Simulation summary

Al₄SbAs₃ (I4̄2m) / PBE / formation energy from the elements: -0.39 eV/atom
WMoCSi (P3m1) / PBE / formation energy from the elements: -0.05 eV/atom
Rb₂Se (Pnma) / r²SCAN / formation energy from the elements: -1.25 eV/atom
Li2CaTiO4 (Pmn21) / r²SCAN / formation energy from the elements: -2.93 eV/atom
Sm₂CoCrO₆ (P2₁/m) / r²SCAN / formation energy from the elements: -2.88 eV/atom
Cu₃TaPdTe₄ (Cm) / r²SCAN / formation energy from the elements: -0.27 eV/atom
NaSn₂Sb₂ (R3̄m) / r²SCAN+rVV10 / formation energy from the elements: -0.20 eV/atom
Pb2CGe (P3m1) / r²SCAN (remark: doubtful: it includes the strain energy of another functional's geometry) / formation energy from the elements: 0.74 eV/atom
Sm₃Fe₄ThO₁₂ (P1) / HSE06 / formation energy from the elements: -2.77 eV/atom
BaGaSiH (P3m1) / r²SCAN+D3 / formation energy from the elements: -0.55 eV/atom
TlBa₂TaO₆ (I4/m) / r²SCAN / formation energy from the elements: -2.68 eV/atom
Mo3WS8, sheet / PET-OMAD-S+D3(BJ) (machine-learned potential) / formation energy from the elements: -0.92 eV/atom